First-principles data

Nb4AlC3 (space group P63/mmc), (10-11) surface, ending in Nb (out of NbC) over Al (out of NbAl), C, Nb (out of NbAl) and Nb
functional: r²SCAN
WF: 4.02 eV

MnCu4In (space group P63mc), (10-11) surface, ending in Mn over 2 Cu
functional: r²SCAN
WF: 4.14 eV

C14 TiMn2, (10-11) slab, Ti-terminated, with 2 Mn beneath
functional: r²SCAN
WF: 3.93 eV

YMg10Ag2 (space group Fmmm), (011) slab, Mg-terminated, with Mg and Mg2Ag2 beneath
functional: r²SCAN
WF: 3.72 eV

SrNb4O6 (space group P4/mmm), (001) slab, terminated by 2 O, with Nb beneath
functional: r²SCAN
WF: 2.97 eV

Sc4Ni4Ge7 (space group I4/mmm), (310) slab, without spin polarization
functional: r²SCAN
WF: 3.73 eV

Ta2Ru4ZnSn (space group P4/mmm), (112) surface
functional: r²SCAN
WF: 4.53 eV

Hf3C2S2 (space group R-3m), (0001) slab
functional: r²SCAN
WF: 6.41 eV

Pr6N5 (space group C2/m), (131) slab
functional: r²SCAN
WF: 2.23 eV

CsCl-type RhZn, (110) slab, thickness t = 6.3 Å
functional: BLYP
WF: 4.33 eV

Sc5TiIn6 (space group Immm), (001) surface, 6.6 Å film
functional: SOGGA
WF: 3.74 eV

YHf2WRe5 (space group C2221), (310) slab
functional: r²SCAN
WF: 3.71 eV

Zr3TiZn8 (space group R3m), (01-12) slab, ZrTi-terminated, with 2 Zn beneath
functional: r²SCAN
WF: 3.78 eV

V3Co2B4 (space group Immm), (121) slab
functional: r²SCAN
WF: 4.79 eV

LaNiSiN (space group P4/nmm), (100) surface, 9.5 Å film
functional: HSE06
WF: 2.92 eV

MoPt2-type VPt2 (space group Immm), (001) surface
functional: r²SCAN
WF: 5.10 eV

CaAg4Sb2 (space group R-3m), (10-11) slab, Ag-terminated, with Ag beneath
functional: r²SCAN
WF: 4.08 eV

ZrCu6Si2 (space group P4/mmm), (113) slab
functional: RPBE
WF: 4.33 eV

YCu2Ge2 (space group I4/mmm), (001) slab, Y-terminated, with Ge beneath
functional: r²SCAN
WF: 2.40 eV

Zr4TiN5 (space group I4/m), (110) slab, thickness t = 10.0 Å
functional: HSE06
WF: 2.12 eV

Heusler Cu2ZrIn, (100) slab, ZrIn-terminated, with 2 Cu beneath
functional: r²SCAN
WF: 3.96 eV

CaSb (space group P63/mmc), (10-10) slab, thickness t = 12.3 Å
functional: GAM
remark: doubtful
WF: 3.19 eV

Ni5Ge3 (space group C2/c), (001) slab, Ge-terminated, with Ni beneath
functional: r²SCAN
WF: 4.83 eV

Rh3PtGe4 (space group Pm), (011) slab, terminated by 2 Ge, with 2 Rh beneath
functional: r²SCAN
WF: 4.45 eV